| Formula | Symmetry | Case | Functional | Remark | Result |
|---|---|---|---|---|---|
| intermetallic W2NiCu | Pbcm | - | DFT (r2SCAN) | - | formation energy 0.04 eV per atom |
| Hf4GaC2Bi | P-6m2 | - | DFT (r2SCAN) | - | ρλ along the worst axis 81.3 ×10⁻¹⁶ Ω m² |
| Ti4GeSiC2 | P-6m2 | - | DFT (r2SCAN) | - | mean Ti Bader volume 9.2 Å3; mean Ge Bader volume 21.4 Å3; mean Si Bader volume 20.8 Å3; mean C Bader volume 12.9 Å3 |
| intermetallic LaAu4In2 | I4/mmm | - | DFT (r2SCAN) | - | elastic shear modulus 29 GPa; modulus of elasticity 80 GPa |
| Cd3CoCr8S16 (cadmium cobalt chromium sulfide) | P63mc | (10-10) facet | DFT (r2SCAN) | - | WF 4.11 eV |
| amorphous Ba0.7La0.3O1.15 on 4H-SiC | - | - | DFT (r2SCAN) | a learned potential made the glass | volumetric mass density of the gate dielectric 5.26 g/cm^3; high-frequency dielectric constant of the insulator 3.66 |
| intermetallic Mg2Sn2Bi | P21/m | - | r²SCAN+rVV10 | - | density of states at the Fermi energy 0.39 per eV per atom |
| LiBi2RuO6 | P21/c | - | DFT (r2SCAN) | - | electron band mass 3.70 m₀ |